First-principles data

| Formula | Space group | Method | Result |
|---|---|---|---|
| CrFe2Al | Fm-3m | SevenNet-l3i5 (machine-learned potential) | unit cell volume 182.3 Å³; number of formula units Z 4 |
| luzonite-type Ga3InN4 | - | r2SCAN | unit cell volume 98.80 Å³; number of formula units Z 1 |
| HfZr2TiO8 | I-42m | PBE | unit cell volume 269.5 Å³; number of formula units Z 2; volume per atom 11.23 Å³ |
| monoclinic Cd2Pb2SSe3 | Pm, no. 6 | PBE | unit cell volume 206.9 Å³; number of formula units Z 1 |